According to HSE06, tantalum digermanide (space group #69) has a conventional cell volume of 192.2 Å³ and a number of formula units Z of 4.
According to r²SCAN+U, Ag2MnPdCl6 (space group #146) has a conventional cell volume (hexagonal axes) of 659.7 Å³, a number of atoms in the cell of 30 and a volume per atom of 21.99 Å³.
At the r2SCAN level, Mg2ZnAs2 (space group #72) shows a conventional cell volume of 393.7 Å³, a number of atoms in the cell of 20 and a volume per atom of 19.68 Å³.
At the PBEsol+D3(BJ) level, Na2S (space group Pnma) shows a conventional cell volume (12 atoms) of 235.1 Å³.
At the r²SCAN+rVV10 level, SrAgSb (space group #194) shows a conventional cell volume (6 atoms) of 168.0 Å³.
At the PET-OMATPES (a learned potential that was trained on r²SCAN), at its own relaxed structure and not DFT's level, tetragonal gadolinium dicarbide shows a conventional cell volume of 86.76 Å³, a number of atoms in the cell of 6 and a volume per atom of 14.46 Å³.
At the CHGNet 0.3.0 (machine-learned potential) level, Na2NiO2 (space group #164) (remark: doubtful: it relaxed to a cell whose proportions differ from the given one's by over 8%) shows a conventional cell volume of 90.41 Å³ and a number of formula units Z of 1.
At the PBEsol level, Cs4Ta3NbO12 (space group #229) shows a conventional cell volume of 546.3 Å³, a number of formula units Z of 2 and a volume per atom of 13.66 Å³.